Calculated properties

crystal  symmetry  method  atomic volume [Å3/atom]
HfZrSb  C2/c, #15  optPBE-vdW  22.7